DFT results

BaNiAl4 (Cmcm)
functional: DFT (r2SCAN)
interband contribution to ε_2 at 0.5 eV: 65
interband contribution to ε_2 at 0.75 eV: 54
interband contribution to ε_2 at 1 eV: 43
interband contribution to ε_2 at 1.25 eV: 29
interband contribution to ε_2 at 1.5 eV: 26
interband contribution to ε_2 at 2 eV: 22

V3Si(100)/TiNb3O6(11-20) interface
functional: r2SCAN+rVV10 with HSE06 band edges
remark: this method failed a lab check: a barrier's change between two metals on one substrate
n-type barrier height: 0.47 eV
p-type barrier height: 0.88 eV

CuAu-ordered GaAlN2 (P-4m2), (100) surface, ending in AlN over GaN, from the bulk band edges
functional: hybrid DFT (HSE06)
surface ionisation energy: 6.60 eV

AgCuCdSnSe4 (I-4), silver vacancy defect
functional: hybrid DFT (HSE06)
E(0/-1) - E_VBM: 0.03 eV
E_CBM - E(0/-1): 0.58 eV

Zr2PdSb3 (P-4m2)
functional: DFT (r2SCAN)
electron occupation of the 5p subshell per antimony atom: 3.5
occupied Sb 5p band center relative to the Fermi level: -2.73 eV

SrAg3Ga2 (P6/mmm)
functional: PET-OMat-S (machine-learned potential)
volume per atom: 21.4 Å^3/atom

RaMn2O4 (P2_1/m)
functional: r2SCAN+U
distance to the convex hull: 22 meV atom⁻¹
ρ: 6.53 g/cm3
heat of formation with spin-orbit effects included: -2.318 eV/atom

Ge(110) with a BeF2(10-11) overlayer
functional: r2SCAN+rVV10
work of separation per unit area: 0.461 J m-2
shortest nearest-neighbor distance across the interface: 2.01 Å
interface dipole potential: 0.325 eV

NaPuSn2Cl8 (P-1)
functional: r2SCAN+rVV10
m_e* along [1−10]: 5.6 mₑ

Zr2InAlC (P4/mmm)
functional: DFT (PBEsol)
wavenumber of the lowest-lying optical phonon at the Brillouin zone centre (negative if imaginary): 118.2 cm^-1

Ba2Fe2O5 (Imma)
functional: r2SCAN+U
theoretical band gap E_g: 2.22 eV

SeS2 (C2)
functional: DFT (r2SCAN)
n (E ∥ a): 2.157
n_b: 2.364
n (E ∥ c): 3.059